First-principles data

Compound; Space group; Functional; Theoretical E_gap [eV]
HgZn3S2Te2; R3m; vdW-DF3-opt2; 0.00